Calculated properties

| Formula | Symmetry | Functional | Result |
|---|---|---|---|
| Co2FeGeO6 | R3 | r2SCAN+U | rms displacement along one axis at 0 K (Co) 0.036 Å; rms displacement along one axis at 0 K (Fe) 0.038 Å; rms displacement along one axis at 0 K (Ge) 0.032 Å; rms displacement along one axis at 0 K (O) 0.050 Å |
| orthorhombic Ca2 Cu1 O3 | Immm, No. 71 | r2SCAN meta-GGA | rms displacement along one axis at 0 K (Ca) 0.046 Å; rms displacement along one axis at 0 K (Cu) 0.038 Å; rms displacement along one axis at 0 K (O) 0.058 Å |
| orthorhombic Ag1 Te1 Tl1 | Pnma, No. 62 | r2SCAN+rVV10 | rms displacement along one axis at 0 K (Tl) 0.048 Å; rms displacement along one axis at 0 K (Ag) 0.056 Å; rms displacement along one axis at 0 K (Te) 0.044 Å |
| hexagonal Cu4 Si2 Zr3 | P-62m, No. 189 | r2SCAN meta-GGA | rms displacement along one axis at 0 K (Zr) 0.035 Å; rms displacement along one axis at 0 K (Cu) 0.042 Å; rms displacement along one axis at 0 K (Si) 0.046 Å |
| hexagonal Ag1 Ba1 Bi1 | P63/mmc, No. 194 | r2SCAN+rVV10 | rms displacement along one axis at 0 K (Ba) 0.042 Å; rms displacement along one axis at 0 K (Ag) 0.047 Å; rms displacement along one axis at 0 K (Bi) 0.037 Å |
| monoclinic Ba1 Na2 O6 Si2 | P21, No. 4 | r2SCAN meta-GGA | rms displacement along one axis at 0 K (Na) 0.066 Å; rms displacement along one axis at 0 K (Ba) 0.039 Å; rms displacement along one axis at 0 K (Si) 0.044 Å; rms displacement along one axis at 0 K (O) 0.062 Å |
| monoclinic Ba2 Ca1 Sr1 Te4 | P2/m, No. 10 | r2SCAN+rVV10 | rms displacement along one axis at 0 K (Ba) 0.041 Å; rms displacement along one axis at 0 K (Sr) 0.045 Å; rms displacement along one axis at 0 K (Ca) 0.057 Å; rms displacement along one axis at 0 K (Te) 0.042 Å |
| monoclinic Ca2 P2 S6 | P21/c, No. 14 | r2SCAN meta-GGA | rms displacement along one axis at 0 K (Ca) 0.059 Å; rms displacement along one axis at 0 K (P) 0.047 Å; rms displacement along one axis at 0 K (S) 0.056 Å |
| orthorhombic Ag1 Nb1 Rb2 S4 | Fddd, No. 70 | r2SCAN+rVV10 | rms displacement along one axis at 0 K (Rb) 0.060 Å; rms displacement along one axis at 0 K (Ag) 0.054 Å; rms displacement along one axis at 0 K (Nb) 0.041 Å; rms displacement along one axis at 0 K (S) 0.061 Å |
| hexagonal B4 Ir5 | P63/mmc, No. 194 | r2SCAN meta-GGA | rms displacement along one axis at 0 K (Ir) 0.027 Å; rms displacement along one axis at 0 K (B) 0.065 Å |
| triclinic Cu1 Lu2 O14 S2 Te2 | P-1, No. 2 | r2SCAN meta-GGA | rms displacement along one axis at 0 K (Lu) 0.033 Å; rms displacement along one axis at 0 K (Cu) 0.043 Å; rms displacement along one axis at 0 K (Te) 0.035 Å; rms displacement along one axis at 0 K (S) 0.042 Å; rms displacement along one axis at 0 K (O) 0.062 Å |
| K3BP2 | C2/c | r2SCAN+rVV10 | rms displacement along one axis at 0 K (K) 0.069 Å; rms displacement along one axis at 0 K (B) 0.069 Å; rms displacement along one axis at 0 K (P) 0.067 Å |
| orthorhombic Ge3 Si1 Ti2 | C2221, No. 20 | r2SCAN meta-GGA | rms displacement along one axis at 0 K (Ti) 0.040 Å; rms displacement along one axis at 0 K (Ge) 0.040 Å; rms displacement along one axis at 0 K (Si) 0.051 Å |
| EuZnAsF | P4/nmm | r2SCAN meta-GGA | rms displacement along one axis at 0 K (Eu) 0.037 Å; rms displacement along one axis at 0 K (Zn) 0.048 Å; rms displacement along one axis at 0 K (As) 0.043 Å; rms displacement along one axis at 0 K (F) 0.063 Å |
| Pr2ThS5 | Pnma | r2SCAN meta-GGA | rms displacement along one axis at 0 K (Pr) 0.036 Å; rms displacement along one axis at 0 K (Th) 0.030 Å; rms displacement along one axis at 0 K (S) 0.052 Å |
| Ca3Cr2O7 | Cmc21 | r2SCAN+U | rms displacement along one axis at 0 K (Ca) 0.049 Å; rms displacement along one axis at 0 K (Cr) 0.036 Å; rms displacement along one axis at 0 K (O) 0.057 Å |
| rambergite (MnS) | - | r2SCAN meta-GGA | rms displacement along one axis at 0 K (Mn) 0.053 Å; rms displacement along one axis at 0 K (S) 0.055 Å |
| hexagonal B4 Na3 O12 Y3 | P63mc, No. 186 | r2SCAN meta-GGA | rms displacement along one axis at 0 K (Na) 0.068 Å; rms displacement along one axis at 0 K (Y) 0.036 Å; rms displacement along one axis at 0 K (B) 0.053 Å; rms displacement along one axis at 0 K (O) 0.062 Å |
| Li6MoN4 | P42/nmc | r2SCAN meta-GGA | rms displacement along one axis at 0 K (Li) 0.079 Å; rms displacement along one axis at 0 K (Mo) 0.031 Å; rms displacement along one axis at 0 K (N) 0.055 Å |
| monoclinic S4 Si1 Sn2 | P21/c, No. 14 | r2SCAN+rVV10 | rms displacement along one axis at 0 K (Sn) 0.049 Å; rms displacement along one axis at 0 K (Si) 0.051 Å; rms displacement along one axis at 0 K (S) 0.057 Å |
| orthorhombic Cr1 Mn1 O4 | Cmcm, No. 63 | r2SCAN+U | rms displacement along one axis at 0 K (Mn) 0.045 Å; rms displacement along one axis at 0 K (Cr) 0.039 Å; rms displacement along one axis at 0 K (O) 0.062 Å |
| rhombohedral K1 Sm1 Te2 | R-3m, No. 166 | r2SCAN+rVV10 | rms displacement along one axis at 0 K (K) 0.064 Å; rms displacement along one axis at 0 K (Sm) 0.039 Å; rms displacement along one axis at 0 K (Te) 0.041 Å |
| rhombohedral F6 Mg1 W1 | R-3, No. 148 | r2SCAN+U | rms displacement along one axis at 0 K (Mg) 0.052 Å; rms displacement along one axis at 0 K (W) 0.032 Å; rms displacement along one axis at 0 K (F) 0.068 Å |
| rock-salt MnTe | Fm-3m | r2SCAN+rVV10 | rms displacement along one axis at 0 K (Mn) 0.055 Å; rms displacement along one axis at 0 K (Te) 0.040 Å |
| rhombohedral Br6 K4 Mn1 | R-3c, No. 167 | r2SCAN+U+rVV10 | rms displacement along one axis at 0 K (K) 0.069 Å; rms displacement along one axis at 0 K (Mn) 0.053 Å; rms displacement along one axis at 0 K (Br) 0.054 Å |
| tetragonal Ba1 Ca1 O1 Sb2 Sr2 | I4mm, No. 107 | r2SCAN+rVV10 | rms displacement along one axis at 0 K (Ba) 0.041 Å; rms displacement along one axis at 0 K (Sr) 0.043 Å; rms displacement along one axis at 0 K (Ca) 0.060 Å; rms displacement along one axis at 0 K (Sb) 0.041 Å; rms displacement along one axis at 0 K (O) 0.062 Å |
| Ca4TaN4 | P-1 | r2SCAN meta-GGA | rms displacement along one axis at 0 K (Ca) 0.048 Å; rms displacement along one axis at 0 K (Ta) 0.028 Å; rms displacement along one axis at 0 K (N) 0.059 Å |
| orthorhombic Ba5 Se4 Te1 | Immm, No. 71 | r2SCAN+rVV10 | rms displacement along one axis at 0 K (Ba) 0.041 Å; rms displacement along one axis at 0 K (Te) 0.041 Å; rms displacement along one axis at 0 K (Se) 0.047 Å |
| orthorhombic Ag1 B3 O5 | Pna21, No. 33 | r2SCAN meta-GGA | rms displacement along one axis at 0 K (Ag) 0.044 Å; rms displacement along one axis at 0 K (B) 0.050 Å; rms displacement along one axis at 0 K (O) 0.052 Å |
| antifluorite Li2Se | Fm-3m, No. 225 | r2SCAN meta-GGA | rms displacement along one axis at 0 K (Li) 0.091 Å; rms displacement along one axis at 0 K (Se) 0.044 Å |
| BiSe2 | C2/m | r2SCAN+rVV10 | rms displacement along one axis at 0 K (Bi) 0.039 Å; rms displacement along one axis at 0 K (Se) 0.046 Å |
| WTeSe | C2/m | r2SCAN+rVV10 | rms displacement along one axis at 0 K (W) 0.029 Å; rms displacement along one axis at 0 K (Te) 0.035 Å; rms displacement along one axis at 0 K (Se) 0.038 Å |